Simulation summary

B2 TbCd by r2SCAN → mean Bader charge (Tb) 1.35 e, mean Bader charge (Cd) -1.35 e
tetragonal NiPtAl (#107) by r2SCAN → width of hyperbolic range 0.00 eV, mean interband ε2 from 800 to 2500 nm 35
hexagonal Ru$_3$Zn (#187) by r2SCAN → permittivity at 633 nm (ε1) -15, permittivity at 633 nm (ε2) 59
Ba2NdSbO6 (Fm-3m) by r2SCAN → mean Bader basin volume (Ba) 23.9 Å³, mean Bader basin volume (Nd) 15.5 Å³, mean Bader basin volume (Sb) 8.7 Å³, mean Bader basin volume (O) 14.5 Å³